When hexaindium heptasulfide (space group P2$_1$/m) is calculated with PBEsol, the unit cell volume is 586.7 Å³ and the number of formula units Z is 2.
When vanadium dioxide(M) is calculated with r²SCANh, the unit cell volume (Z = 4) is 117.5 Å³ and the volume per atom is 9.790 Å³.
We ran HSE06+D3(BJ) on indium monotelluride (space group R3m) and found that its unit cell volume (hexagonal axes, Z = 6) is 403.7 Å³.
When CsCaHF$_2$ (space group P4/mmm) is calculated with r2SCAN, the unit cell volume is 93.35 Å³ and the number of atoms in the cell is 5.
We ran PBEsol on PbTiCSn (space group P3m1) and found that its unit cell volume is 83.01 Å³ and its number of atoms in the cell is 4.
We ran HSE12s on TaVB4 (space group Pmma) and found that its unit cell volume (12 atoms) is 100.3 Å³.
We ran MACE-MPA-0 (machine-learned potential) on TiCoPtGa (space group I-4m2) and found that its unit cell volume is 111.2 Å³, its number of atoms in the cell is 8 and its volume per atom is 13.91 Å³.
When Ca$_3$MgAg$_2$ (space group P4/mmm) is calculated with HSE06, the unit cell volume (Z = 1) is 168.8 Å³ and the volume per atom is 28.13 Å³.